DFT results

Crystal & Space group & Method & Result \\
\hline
Sc3InN4 & Pmmm & PET-OMAD-S (machine-learned potential) & unit cell volume 184.1 Å³; number of formula units Z 2; volume per atom 11.51 Å³ \\
Ca4Cu2Mn9O24 & Cm & r2SCAN & volume of the conventional unit cell 861.9 Å³; number of atoms in the cell 78 \\
VPd3Ni2Si3 & Amm2 & SevenNet-l3i5 (machine-learned potential) & conventional cell volume 239.0 Å³; number of atoms in the cell 18 \\
Ru2Ga3 & I4/mmm & r2SCAN & unit cell volume 137.8 Å³; number of atoms in the cell 10 \\
In5GaP4Sb2 & C222 & LDA & unit cell volume (24 atoms) 645.0 Å³ \\
LaRhAl4Si2 & P4/mmm & r2SCAN & volume of the conventional unit cell 145.1 Å³; number of atoms in the cell 8 \\
alpha-Ti & - & PBE & cell volume (2 atoms) 34.59 Å³ \\
RbPbF3 & R3c & r2SCAN & cell volume (hexagonal axes) 615.9 Å³; number of atoms in the cell 30 \\
calcite-type AlBO3 & - & PBEsol & unit-cell volume (hexagonal axes, Z = 6) 239.8 Å³; volume per atom 7.993 Å³ \\
Ba4Mg2BiAsSb2 & Pm & HSE06 & cell volume V (10 atoms) 370.8 Å³ \\
Ba4Ag2In & R-3m & r2SCAN & cell volume (hexagonal axes) 851.3 Å³; number of formula units Z 3 \\
W2Ti2S7Se & Cm & rev-vdW-DF2 & unit cell volume 451.7 Å³; number of formula units Z 2; volume per atom 18.82 Å³ \\